DFT results

r²SCAN with HSE06 band edges run on K2Si2O5 in Cc, N substitutional on O, site 4a at 0.18 0.17 0.32 (remark: further charges may be stable) finished: number of unpaired spins in charge state 0 = 1, number of unpaired spins in charge state -1 = 0.00
r²SCAN with HSE06 band edges run on HgZn2S3 in Fdd2, V on Zn's site, site 8a at 0 0 1.0 finished: number of unpaired spins in charge state +3 = 0.00, number of unpaired spins in charge state +2 = 1, number of unpaired spins in charge state +1 = 2, number of unpaired spins in charge state 0 = 3
r²SCAN with HSE06 band edges run on andalusite (Al2SiO5), O interstitial finished: number of unpaired spins in charge state +2 = 0.00, number of unpaired spins in charge state +1 = 1, number of unpaired spins in charge state 0 = 0.00, number of unpaired spins in charge state -1 = 1, number of unpaired spins in charge state -2 = 0.00
r²SCAN+rVV10 with HSE06 band edges run on Ga4GeSb2Te in I-42m, Ga monovacancy finished: number of unpaired spins in charge state 0 = 1, number of unpaired spins in charge state -1 = 0.00, number of unpaired spins in charge state -2 = 1, number of unpaired spins in charge state -3 = 0.00
r²SCAN with HSE06 band edges run on Pa3Rh3Sb4 in I-43d, Sb monovacancy finished: number of unpaired spins in charge state +2 = 1
r²SCAN+rVV10 with HSE06 band edges run on MgCd3Te4 in P-43m, interstitial Te finished: number of unpaired spins in charge state +2 = 0.00, number of unpaired spins in charge state +1 = 1, number of unpaired spins in charge state 0 = 0.00
r²SCAN with HSE06 band edges run on NaTa3O8 in Ibam, N substitutional on O, site 16k at 0.19 0.36 0.3 (remark: further charges may be stable) finished: number of unpaired spins in charge state +3 = 0.00, number of unpaired spins in charge state +2 = 1, number of unpaired spins in charge state -1 = 0.00
r²SCAN with HSE06 band edges run on Mg2GaSbN4 in Pmn21, Mg monovacancy (remark: further charges may be stable) finished: number of unpaired spins in charge state +2 = 0.00, number of unpaired spins in charge state -1 = 1, number of unpaired spins in charge state -2 = 0.00